Simulation summary

AlIn2Se6Sn (space group C2/c)
functional: r2SCAN+rVV10
calculated band gap with SOC: 0.00 eV

Ti2FeIr2CuIn2 (space group P-4m2)
functional: DFT-r2SCAN
N(EF): 0.54 per eV per atom

As3Rh4TiY2 (space group P-4m2)
functional: DFT-r2SCAN
mean atoms-in-molecules (AIM) basin volume for Y: 15.1 Å3
mean atoms-in-molecules (AIM) basin volume for Ti: 10.8 Å3
mean atoms-in-molecules (AIM) basin volume for Rh: 19.6 Å3
mean atoms-in-molecules (AIM) basin volume for As: 18.5 Å3

F6GeKTl (space group P312)
functional: DFT-r2SCAN
Vzz at the Ge nucleus: 0.54 ×10²¹ V/m²
(Vxx − Vyy)/Vzz at the Ge site: 0.00
Ge NQCC (absolute value): 2.58 MHz
highest NQR transition frequency for Ge: 0.430 MHz
Vzz at the F nucleus: 13.7 ×10²¹ V/m²
(Vxx − Vyy)/Vzz at the F site: 0.10

Li2PbS2Se2Si (space group C2)
functional: DFT-r2SCAN
nearest-neighbour bond length d(Si–S): 2.13 angstrom
nearest-neighbour bond length d(Si–Se): 2.28 angstrom
nearest-neighbour bond length d(Li–S): 2.44 angstrom
nearest-neighbour bond length d(Pb–S): 2.98 angstrom

non-crystalline Sb3Te2
functional: r2SCAN with HSE06's shift
remark: a learned potential made the glass; this method failed a lab check: Tauc gap, between like materials
calculated Tauc band gap: 0.448 eV

Fm-3m ZrO2(110) on R-3 MnTiO3(01-12)
functional: r2SCAN+rVV10
ideal work of separation (W_sep): 2.10 J m⁻²
minimum distance across the interface d_min: 1.80 angstrom
interface dipole Δ: -1.16 eV

Ba2Ga2In (space group C2/c)
functional: DFT-r2SCAN
imaginary part of the dielectric constant due to interband transitions at 0.5 eV: 39
imaginary part of the dielectric constant due to interband transitions at 0.75 eV: 35
imaginary part of the dielectric constant due to interband transitions at 1 eV: 33
imaginary part of the dielectric constant due to interband transitions at 1.25 eV: 26
imaginary part of the dielectric constant due to interband transitions at 1.5 eV: 19
imaginary part of the dielectric constant due to interband transitions at 2 eV: 17

LiO8Ru2Sr (space group C2/m)
functional: DFT-r2SCAN
Sr NQCC (absolute value): 63.8 MHz
highest NQR transition frequency for Sr: 10.5 MHz
Vzz at the Ru nucleus: -2.90 ×10²¹ V/m²
(Vxx − Vyy)/Vzz at the Ru site: 0.38
Ru NQCC (absolute value): 32.3 MHz
highest NQR transition frequency for Ru: 9.43 MHz

Ca2ZrTiGe2O10 (space group P-1)
functional: DFT-r2SCAN
κ_lat along the a axis at 300 K from the phonon Boltzmann equation in r2SCAN: 3.10 W/m-K
κph(300 K) parallel to b from the Peierls–Boltzmann equation at the r²SCAN level: 3.63 W/m-K
κL along c at 300 K (r2SCAN-BTE): 2.98 W/m-K
Λ50 at 300 K (phonon BTE, r2SCAN): 12.7 nm
average lattice thermal conductivity κL at 300 K without isotope scattering (Boltzmann transport equation, r2SCAN): 3.28 W/m-K
r2SCAN BTE 4ph share of heat-carrying phonon scattering at T = 300 K: 11.4 %

AlMg2O6Sb (space group R3), mobile electrons
functional: HSE06+SOC
peak thermoelectric power factor per relaxation time at 300 K: 2.6 ×10¹⁰ W/(m K² s)
peak thermoelectric power factor per relaxation time at 600 K: 7.2 ×10¹⁰ W/(m K² s)
peak thermoelectric power factor per relaxation time at 900 K: 13 ×10¹⁰ W/(m K² s)

AlPt (space group C2/m)
functional: DFT-HSE06
electronic DOS in a window of about ±0.2 eV centered on the Fermi energy: 0.155 states/eV per atom
average Fermi velocity: 8.938 10⁵ m/s